{"formula": "Mg4B7F", "sg": "P-3m1", "xc": "r²SCAN", "volume of the conventional unit cell [Å³]": 236.6, "number of formula units Z": 2}
{"formula": "beta-NaS", "xc": "PBE+D3", "volume of the conventional unit cell (8 atoms) [Å³]": 176.2, "volume per atom [Å³]": 22.03}
{"formula": "SrZnF5", "sg": "C2/c", "xc": "GGA-PBEsol", "volume of the unit cell [Å³]": 440.7, "number of formula units Z": 4, "volume per atom [Å³]": 15.74}
{"formula": "Sr2InSn3", "sg": "Cm", "xc": "r²SCAN", "unit-cell volume [Å³]": 371.9, "number of formula units Z": 2}
{"formula": "Li3Co3RuO8", "sg": "R-3m", "xc": "PBE+U", "cell volume V (hexagonal axes) [Å³]": 414.9, "number of formula units Z": 3}
{"formula": "KNaAsH", "sg": "P3m1", "xc": "GGA-PBEsol", "unit-cell volume (Z = 1) [Å³]": 95.62, "volume per atom [Å³]": 23.90}
{"formula": "Cs8AuTl3In5Ga3", "sg": "P63", "xc": "r²SCAN+rVV10", "unit cell volume (Z = 2) [Å³]": 1627}
{"formula": "ScB3N4", "sg": "Cm", "xc": "GGA-PBEsol", "unit cell volume (Z = 2) [Å³]": 135.6}
{"formula": "Pt9LiAg2", "sg": "P-3m1", "xc": "r²SCAN", "unit cell volume (12 atoms) [Å³]": 183.0}
{"formula": "high quartz (SiO2)", "xc": "MACE-MPA-0 (machine-learned potential)", "conventional cell volume (9 atoms) [Å³]": 125.9, "volume per atom [Å³]": 13.98}
{"formula": "Al3NP2", "sg": "C222", "xc": "r²SCAN", "conventional cell volume [Å³]": 395.7, "number of atoms in the cell": 24}
{"formula": "TiTaFeNi", "sg": "F-43m", "xc": "GGA-PBEsol", "cell volume (Z = 4) [Å³]": 214.1}